DFT results

Al5In [C2/m, No. 12] | DFT-PBEsol | conventional cell volume: 214.2 Å³ | number of atoms in the cell: 12
CsK2Cu3P2 [R-3m] | DFT-r2SCAN | unit cell volume (hexagonal axes, Z = 3): 589.9 Å³ | volume per atom: 24.58 Å³
Ti2FeLiO6 [R3, No. 146] | DFT-PBEsol (remark: not the ground state) | volume of the unit cell (hexagonal axes, Z = 3): 298.6 Å³
Sr2BeO3 [Cmce] | r2SCAN+rVV10 | cell volume (Z = 8): 628.3 Å³ | volume per atom: 13.09 Å³
Cd2HgTe3 [C2221] | MACE-MPA-0 (machine-learned potential) | conventional cell volume: 884.8 Å³ | number of atoms in the cell: 24
InGaPAs [P3m1] | PET-OMAD-S (machine-learned potential) | unit cell volume: 96.21 Å³ | number of formula units Z: 1
Pd3NiZrHf2As4 [Pm, No. 6] | DFT-r2SCAN | cell volume (Z = 1): 193.6 Å³
GeSn4C5 [R3m, No. 160] | rev-vdW-DF2 | volume of the unit cell (hexagonal axes): 466.2 Å³ | number of formula units Z: 3 | volume per atom: 15.54 Å³
Cs3RbO8 [I-42m, No. 121] | DFT-r2SCAN | unit cell volume: 583.4 Å³ | number of formula units Z: 2
ZnHgSe2 [Pmn2_1, No. 31] | DFT-r2SCAN | volume of the unit cell: 207.0 Å³ | number of formula units Z: 2
CsSbN2 [Fd-3m, No. 227] | DFT-HSE06 | unit cell volume (Z = 8): 697.3 Å³ | volume per atom: 21.79 Å³
PtBe5 [F-43m] | DFT-r2SCAN | unit-cell volume: 211.7 Å³ | number of formula units Z: 4 | volume per atom: 8.820 Å³